DFT results

Au2In3Sb2 (Fmm2) was studied in r²SCAN (remark: doubtful: it relaxed to a cell whose proportions differ from the given one's by over 8%), where its conventional cell volume (Z = 4) equals 673.9 Å³ and its volume per atom equals 24.07 Å³. Within r²SCAN, NiPtCoMn (P-1, no. 2) is found to have a conventional cell volume of 51.53 Å³ and a number of formula units Z of 1. Sc5IrNi4 (P4/mmm) was studied in PET-OMat-S (machine-learned potential), where its conventional cell volume equals 160.7 Å³ and its number of atoms in the cell equals 10. IrNaF6 (R-3, no. 148) was studied in r²SCAN, where its conventional cell volume (hexagonal axes, Z = 3) equals 348.0 Å³ and its volume per atom equals 14.50 Å³. Within r²SCAN, Sn2Au (Pnnm, no. 58) is found to have a conventional cell volume of 152.0 Å³ and a number of formula units Z of 2. LuOH (R-3m, no. 166) was studied in HSE, where its conventional cell volume (hexagonal axes) equals 212.6 Å³, its number of atoms in the cell equals 18 and its volume per atom equals 11.81 Å³. Within LDA, 1T-MoTe2 is found to have a conventional cell volume of 74.00 Å³ and a number of atoms in the cell of 3. IrTa (P4/mmm, no. 123) was studied in r²SCAN, where its conventional cell volume (2 atoms) equals 31.66 Å³.